DFT results

[r²SCAN+rVV10] Ba6P2Pd (C2/m, monoclinic): mean Bader basin volume (Ba) = 45.7 Å³, mean Bader basin volume (Pd) = 45.2 Å³, mean Bader basin volume (P) = 44.1 Å³
[r2SCAN] BaClF6P (R3m, rhombohedral): mean Bader basin volume (Ba) = 25.5 Å³, mean Bader basin volume (P) = 2.1 Å³, mean Bader basin volume (Cl) = 35.8 Å³, mean Bader basin volume (F) = 14.8 Å³
[r2SCAN] Sc6BBi2 (Fm-3m): mean Bader basin volume (Sc) = 15.3 Å³, mean Bader basin volume (B) = 21.4 Å³, mean Bader basin volume (Bi) = 42.6 Å³
[r²SCAN+U] Ac5Np2O12 (P1, triclinic): mean Bader basin volume (Ac) = 23.1 Å³, mean Bader basin volume (Np) = 15.7 Å³, mean Bader basin volume (O) = 16.9 Å³
[r2SCAN] HfZr2TiCu2 (P4mm): mean Bader basin volume (Hf) = 19.1 Å³, mean Bader basin volume (Zr) = 18.7 Å³, mean Bader basin volume (Ti) = 12.6 Å³, mean Bader basin volume (Cu) = 19.1 Å³
[r2SCAN] CNZr6 (P-31c, trigonal): mean Bader basin volume (Zr) = 20.4 Å³, mean Bader basin volume (C) = 15.1 Å³, mean Bader basin volume (N) = 12.5 Å³
[r2SCAN] BIr2LaZn2 (P4/mmm, tetragonal): mean Bader basin volume (La) = 21.3 Å³, mean Bader basin volume (Ir) = 19.8 Å³, mean Bader basin volume (Zn) = 15.0 Å³, mean Bader basin volume (B) = 7.8 Å³
[r2SCAN] CuFePd6 (P4/mmm, tetragonal): mean Bader basin volume (Fe) = 10.5 Å³, mean Bader basin volume (Pd) = 15.4 Å³, mean Bader basin volume (Cu) = 11.4 Å³